According to r2SCAN, neutral V(Ca) in hexagonal Nb4CaO11 [P6_322] (Ca-rich) has a Δμ_tot of 0.0 μ_B.
According to r2SCAN with HSE06 band edges, In on S's site in ScInS2 [R-3m] (remark: further charges may be stable) has a (+3/-1) thermodynamic transition level above the valence band edge of 0.41 eV, a (+3/-1) thermodynamic transition level below the conduction band edge of 0.42 eV, a (-1/-3) thermodynamic transition level above the valence band edge of 0.71 eV and a (-1/-3) thermodynamic transition level below the conduction band edge of 0.12 eV.
At the PBEsol level, rhombohedral Al4IrCo2 [R-3m] shows a second-order elastic constant C33 of 301.8 GPa, a second-order elastic constant C44 of 81.48 GPa, a Poisson's ratio (Hill) of 0.260, a polycrystalline P-wave velocity of 6.276 km s⁻¹, a v_t (polycrystal) of 3.574 km s⁻¹ and a Debye temperature (elastic) of 499.0 K.
According to r2SCAN, Ta2NbPt3 [Pmma] has a second-order elastic constant C44 of 91.6 GPa, a second-order elastic constant C55 of 134 GPa and a second-order elastic constant C66 of 94.2 GPa.
According to r2SCAN, Sc9HfAl2 [P4/mmm] has an abs(C_Q) for Al of 1.75 MHz and a highest-frequency Al NQR line of 0.526 MHz.
According to r2SCAN, CdP4 [P21/c] has a density of states effective mass for electrons of 0.89 m₀, an effective density of states in the conduction band at room temperature of 2.1e+19 cm^-3, a spacing of the two lowest CBs of 0.35 eV, a hole effective mass of 0.27 m₀, a hole density-of-states effective mass of 0.30 m₀ and a VB effective density of states at room temperature of 4.1e+18 cm^-3.
At the r2SCAN level, monoclinic GaZn11La [C2/m] shows a main component V_zz of the EFG tensor at La of 2.57 ×10²¹ V/m², an EFG asymmetry (La) of 0.46, an abs(C_Q) for La of 12.8 MHz, a highest-frequency La NQR line of 2.69 MHz, a main component V_zz of the EFG tensor at Ga of -3.28 ×10²¹ V/m² and an EFG asymmetry (Ga) of 0.47.
At the r2SCAN level, triclinic SnCaCs2O4 [P1] shows a formation enthalpy of -2.0 eV/atom.
According to PBEsol, orthorhombic Ir4Nb3HfCa2 [C222] (at 2 GPa) has a volume per atom of 20 Å³/atom.
At the r2SCAN level, trigonal CaLi3NaC18As [P3m1] shows a net magnetization of 0.0 Bohr magnetons per atom.
According to r2SCAN, tetragonal SnZrMg2 [P4/mmm] has an abs(C_Q) for Zr of 10.2 MHz, a highest-frequency Zr NQR line of 3.06 MHz, a main component V_zz of the EFG tensor at Sn of 14.5 ×10²¹ V/m² and an EFG asymmetry (Sn) of 0.01.
At the HSE06 level, cubic PbPd2Mn [Fm-3m] (+2.4% biaxial strain in the (001) plane, other dimensions held) shows a calculated band-gap energy of 0.0 eV.
According to r2SCAN+rVV10, CsLaSnSe3 [P21/m] has a main component V_zz of the EFG tensor at Cs of -6.18 ×10²¹ V/m², an EFG asymmetry (Cs) of 0.33, an abs(C_Q) for Cs of 0.513 MHz, a highest-frequency Cs NQR line of 0.109 MHz, a main component V_zz of the EFG tensor at La of 4.28 ×10²¹ V/m² and an EFG asymmetry (La) of 0.39.
At the r2SCAN+U level, V4O7 [P-1] shows a valence-band hole effective mass at an angle of 46° to a of 2.7 m₀, a m_h at 17° to [001] of 3.3 m₀ and a hole mass 43° off the bc-plane normal of 5.5 m₀.
At the r2SCAN + spin-orbit coupling level, electrons in Sr2Bi2O5 [Pnma] shows a thermopower S with 1e+18 carriers/cm³ at 600 K of -680 uV/K, a thermopower S with 1e+19 carriers/cm³ at 600 K of -482 uV/K, a thermopower S with 1e+20 carriers/cm³ at 600 K of -286 uV/K and a thermopower S with 1e+21 carriers/cm³ at 600 K of -103 uV/K.
At the r2SCAN+U level, monoclinic CuNa2O2 [C2/m] shows a site magnetic moment (max.) of 0.62 μ_B, a magnetic polarization J of 0.00 T and a lowest energy among non-FM spin configurations, referenced to FM of -9.8 meV per magnetic atom.
According to PET-OMat-S (machine-learned potential), VPdAu [Pmmm] (-1% uniaxial strain along [001]) has a total energy per atom referenced to zero strain of 0.871 meV atom⁻¹ and a tension-positive uniaxial stress of -1.854 GPa.
According to r2SCAN+rVV10, orthorhombic RhCs2O3 [Cmcm] has a Cs 5p electron count per atom (filled states) of 5.9, a centroid of the occupied Cs 5p PDOS (E_VBM = 0) of -8.59 eV, a Rh 4d electron count per atom (filled states) of 7.0, a centroid of the occupied Rh 4d PDOS (E_VBM = 0) of -4.00 eV, an O 2p electron count per atom (filled states) of 4.9 and a centroid of the occupied O 2p PDOS (E_VBM = 0) of -3.80 eV.
According to r2SCAN, orthorhombic Al8CuIr2 [Immm] has a main component V_zz of the EFG tensor at Cu of -2.22 ×10²¹ V/m², an EFG asymmetry (Cu) of 0.91, an abs(C_Q) for Cu of 11.8 MHz and a highest-frequency Cu NQR line of 6.67 MHz.
At the r2SCAN level, orthorhombic Ag5Pt [Cmmm] shows a reflectivity (450 nm) of 57 %, a reflectivity (550 nm) of 59 %, a reflectivity (633 nm) of 67 % and a reflectivity (650 nm) of 69 %.
At the r2SCAN+rVV10 level, Mo3Si(110) on a NiSi(001) substrate shows a W_sep of 4.57 J/m², a smallest cross-interface atomic separation of 2.37 angstrom and a contact potential difference V_CPD of -0.785 eV.
At the r2SCAN+rVV10 level, rhombohedral Sn3Bi2Te2S4 [R-3m] shows a formation enthalpy of -0.4 eV/atom.
According to r2SCAN, neutral V(Au) in tetragonal AuFe2Hf5 [I4/mcm] (32-atom cell) has a D(E) averaged from about 0.4 eV below to about 0.4 eV above E_F of 0.810 states/eV per atom.
According to PBEsol, Ga2In4AsSb5 [Pmm2] has a volume per atom of 31 Å³/atom.